Simulation summary

DFT-r2SCAN predicts that CdCu2O3 (space group Pmmn, #59) has a cell volume (12 atoms) of 141.5 Å³.
DFT-r2SCAN predicts that K5H(CN2)2 (space group P4/ncc, #130) has a unit cell volume of 901.0 Å³, a number of atoms in the cell of 48 and a volume per atom of 18.77 Å³.
DFT-PBEsol gives In2AlGaSe4 (space group C2, #5) a unit cell volume of 400.2 Å³ and a number of formula units Z of 2.
DFT-PBE predicts that LiRu2Tl (space group I4/mmm, #139) has a volume of the conventional unit cell (8 atoms) of 126.7 Å³.
DFT-PBEsol predicts that LuCoNiAs2 (space group P4/nmm, #129) has a conventional cell volume (10 atoms) of 149.7 Å³.
DFT-PBEsol predicts that bcc indium has a cell volume V (2 atoms) of 51.03 Å³ and a volume per atom of 25.52 Å³.
PET-MAD-S 1.6 (machine-learned potential) gives Ti3Ru4Cu (space group R-3m, #166) a conventional cell volume (hexagonal axes, Z = 3) of 336.0 Å³.
DFT-PBEsol gives NaZnGa2 (space group Cmcm) a unit cell volume (Z = 4) of 292.1 Å³.
DFT-PBEsol predicts that Ba2TiNbS6 (space group P-3m1, #164) has a unit cell volume (10 atoms) of 223.0 Å³ and a volume per atom of 22.30 Å³.
r2SCAN+rVV10 gives LaBiSe (space group P4/nmm, #129) a unit-cell volume of 175.9 Å³ and a number of formula units Z of 2.
PET-OMat-S (machine-learned potential) gives Ir4P4Se3S (space group R3, #146) a conventional cell volume (hexagonal axes) of 590.2 Å³, a number of formula units Z of 3 and a volume per atom of 16.40 Å³.
DFT-HSE06 predicts that Sc3Pd2Ga4 (space group P-6, #174) has a volume of the conventional unit cell (Z = 1) of 156.7 Å³ and a volume per atom of 17.41 Å³.
r2SCANh gives LaY7Ta24N48 (space group Cm) a unit cell volume (Z = 2) of 1819 Å³.
rev-vdW-DF2 gives Ca(OCN)2 (space group Immm, #71) a unit-cell volume (Z = 2) of 185.9 Å³.
r2SCAN+SOC predicts that MgPd8 (space group I4/mmm) has a volume of the conventional unit cell (18 atoms) of 269.9 Å³.
DFT-r2SCAN gives HoNiGe2 (space group Cmcm) a conventional cell volume (Z = 4) of 277.0 Å³.
WC gives AgCuIn2 (space group P-3m1, #164) a unit-cell volume (Z = 1) of 80.63 Å³ and a volume per atom of 20.16 Å³.
rMS-RPBEl predicts that Si4GeC3 (space group P-43m, #215) has a unit cell volume of 102.6 Å³ and a number of atoms in the cell of 8.
PBE+D3(BJ) predicts that 3R-MoSSe (space group R3m, #160) has a unit cell volume (hexagonal axes, Z = 3) of 164.4 Å³.
r2SCAN+rVV10 predicts that HfNbS3Te (space group P3m1, #156) has a volume of the conventional unit cell of 135.7 Å³ and a number of formula units Z of 1.
r2SCAN+rVV10 predicts that Rb7H5Se (space group Cmcm, #63) has a unit-cell volume (52 atoms) of 1527 Å³ and a volume per atom of 29.37 Å³.
DFT-r2SCAN gives Tl3Cd2SbO6 (space group C2/m) a volume of the unit cell (Z = 2) of 376.1 Å³ and a volume per atom of 15.67 Å³.
DFT-PBEsol predicts that Pd2Pb3 (space group P63/mmc, #194) has a cell volume V of 234.9 Å³ and a number of formula units Z of 2.
SCAN gives BaSn5 (space group P6/mmm) a volume of the conventional unit cell of 179.5 Å³ and a number of formula units Z of 1.